CdHgZnS3 (P3m1) was studied in r2SCAN+D4, where its computed energy band gap equals 1.0 eV.

NdAu2In (Fm-3m) (NM calculation) was studied in GGA-PBE (remark: 4f levels left out), where its computed energy band gap equals 0.0 eV.

Within HSE06@PBE, CaSnF6 (Fm-3m) is found to have a computed energy band gap of 8.0 eV.

chalcopyrite silver indium sulfide (I-42d) was studied in an optimally tuned hybrid with spin-orbit coupling, where its computed energy band gap equals 1.8 eV. As measured, AgInS2 (I-42d) has a band gap of 1.9 eV (chalcopyrite, 298 K, low-temperature form).

thallium indium disulfide-II (R-3m) was studied in r2SCANh, where its computed energy band gap equals 1.4 eV. In experiments on TlInS2 (C2/c), the band gap is 2.2 eV (indirect).

RbCl3 (Pnma) was studied in HSE, where its computed energy band gap equals 4.2 eV.

CdCS3 (R-3c) was studied in GGA-PBE, where its computed energy band gap equals 0.7 eV.

Within r²SCAN, Th2RuC2 (I4/mmm) is found to have a computed energy band gap of 0.0 eV.

Be9Te6Se2Br2 (Cmm2) was studied in HSE, where its computed energy band gap equals 2.9 eV.

naquite (iron monosilicide) (NM calculation) was studied in r²SCAN, where its computed energy band gap equals 0.3 eV. In the lab, FeSi (B20, P213) shows a band gap of 0.05 eV (at low temperature, approximate).

B2 IrAl (Pm-3m) (pressurized to 2 GPa) was studied in GGA-PBEsol, where its computed energy band gap equals 0.0 eV.

CuZnO2 (P-4m2) (+3% biaxial strain in the (001) plane, other dimensions held) was studied in LDA, where its computed energy band gap equals 0.0 eV.